First-principles data

Task: estimate the HSE06 result for orthorhombic GaIn4As4N (Imm2, orthorhombic).
Answer: cell volume V 485.4 Å³, number of atoms in the cell 20 and volume per atom 24.27 Å³

Task: estimate the r2SCAN+rVV10 result for Cs2CdI4 (I-42m).
Answer: cell volume V 653.0 Å³ and number of atoms in the cell 14

Q: What does r²SCAN give for orthorhombic ScCrB4 (scandium chromium boride) (Cmmm, orthorhombic)?
A: The cell volume V is 215.8 Å³ and the number of atoms in the cell is 24.

Task: estimate the AM05 result for monoclinic RbSbO2 (C2/c, monoclinic).
Answer: cell volume V 342.4 Å³ and number of formula units Z 4

Task: estimate the PBEsol result for CsRb2I3 (P-3m1).
Answer: cell volume V (Z = 1) 258.0 Å³

Task: estimate the rVV10 result for RbCoF3 (Pm-3m).
Answer: cell volume V (5 atoms) 71.40 Å³ and volume per atom 14.28 Å³

Task: estimate the revTPSS result for hexagonal SrTiO3 (strontium titanium oxide) (P6_3/mmc, hexagonal).
Answer: cell volume V (Z = 6) 375.7 Å³

Task: estimate the HSE06 result for orthorhombic BeZnSe2 (beryllium zinc selenide) (Pmc2_1, orthorhombic).
Answer: cell volume V (8 atoms) 159.6 Å³

Q: What does BEEF-vdW give for trigonal intermetallic Nb4W2Ta3 (P-3m1, trigonal)?
A: The cell volume V is 159.1 Å³ and the number of formula units Z is 1.

Task: estimate the r²SCAN result for Cs5Rb2Ni2F11 (I4/mmm).
Answer: cell volume V 809.6 Å³, number of atoms in the cell 40 and volume per atom 20.24 Å³

Task: estimate the r²SCAN result for K2Pd3Pb4 (R-3m).
Answer: cell volume V (hexagonal axes) 730.4 Å³ and number of formula units Z 3

Task: estimate the PET-OMAD-S (machine-learned potential) result for monoclinic Au2As2S3TeSe2 (Cm, monoclinic).
Answer: cell volume V 505.0 Å³ and number of formula units Z 2

Task: estimate the r2SCAN+rVV10 result for cubic Cs2Pb2O3 (cesium lead oxide) (I2_13, cubic).
Answer: cell volume V 730.0 Å³ and number of atoms in the cell 28

Q: What does PBEsol give for Ba4Si3O10 (I4/mmm)?
A: The cell volume V (34 atoms) is 406.6 Å³.

Task: estimate the HSE03 result for LaNi2SbC (Cmcm).
Answer: cell volume V 335.9 Å³ and number of atoms in the cell 20

Task: estimate the r²SCAN result for rhombohedral Ca6Zr7Ti(BO3)14 (R-3, rhombohedral).
Answer: cell volume V (hexagonal axes) 2352 Å³ and number of formula units Z 3

Q: What does r²SCAN give for tetragonal Tl2PtCl4Br2 (I4/mmm, tetragonal)?
A: The cell volume V (18 atoms) is 502.9 Å³ and the volume per atom is 27.94 Å³.

Task: estimate the MACE-MPA-0+D3(BJ) (machine-learned potential) result for orthorhombic AlGa2N3 (aluminum gallium nitride) (Imm2, orthorhombic).
Answer: cell volume V (12 atoms) 132.9 Å³ and volume per atom 11.07 Å³

Q: What does r²SCAN give for CsAcTa2O7 (P4/mmm)?
A: The cell volume V is 176.7 Å³ and the number of atoms in the cell is 11.

Task: estimate the PBEsol result for tetragonal WGeTa (I4mm, tetragonal).
Answer: cell volume V (6 atoms) 95.53 Å³

Task: estimate the PBEsol+D3(BJ) result for hexagonal KIF2 (P6_3/mmc, hexagonal).
Answer: cell volume V (Z = 2) 197.6 Å³ and volume per atom 24.70 Å³

Task: estimate the optB88-vdW result for trigonal Ge2S2SeTe (P3m1, trigonal).
Answer: cell volume V 141.6 Å³, number of formula units Z 1 and volume per atom 23.59 Å³

Q: What does MACE-MPA-0 (machine-learned potential) give for rhombohedral InAlNAs (R3m, rhombohedral)?
A: The cell volume V (hexagonal axes) is 230.6 Å³ and the number of atoms in the cell is 12.

Q: What does PBEsol give for tetragonal YInAlAs3 (yttrium indium aluminum arsenide) (I4mm, tetragonal)?
A: The cell volume V is 261.5 Å³ and the number of formula units Z is 2.